DFT results

AlGeTe (P-3m1) | r2SCAN+rVV10 | unit cell volume: 168.4 Å³ | number of formula units Z: 2 | volume per atom: 28.06 Å³
LiRhCd2 (Fm-3m) | r²SCAN | unit cell volume (16 atoms): 264.5 Å³
Mg2CdTe3 (magnesium cadmium telluride) (Pnnm) | r2SCAN+rVV10 | unit cell volume: 813.1 Å³ | number of atoms in the cell: 24
BeZn2Si3As6 (Fdd2) | r²SCAN | unit cell volume: 1978 Å³ | number of atoms in the cell: 96
Na3MgNbO5 (P2/c) | r²SCAN | unit cell volume: 908.0 Å³ | number of atoms in the cell: 80
CaB6 (calcium boride) (Pm-3m) | PET-OMAD-S (machine-learned potential) | unit cell volume: 70.35 Å³ | number of formula units Z: 1
Ru3Zn2Si (ruthenium zinc silicide) (P2/m) | HSEsol | unit cell volume: 76.21 Å³ | number of atoms in the cell: 6 | volume per atom: 12.70 Å³
BeAl2SnN4 (beryllium aluminum tin nitride) (Pmn2_1) | r²SCAN | unit cell volume: 171.2 Å³ | number of atoms in the cell: 16
intermetallic Sr2Zn3 (Cmce) | GGA-PBEsol | unit cell volume: 499.9 Å³ | number of formula units Z: 4
PdPtAu2Cu2In2 (C222) | GGA-PBEsol | unit cell volume (16 atoms): 251.3 Å³ | volume per atom: 15.71 Å³
intermetallic MgAl (P2/m) | GGA-PBEsol | unit cell volume (Z = 3): 115.6 Å³
CdRe2O8 (cadmium rhenium oxide) (P-3m1) | r2SCANh | unit cell volume (Z = 1): 200.2 Å³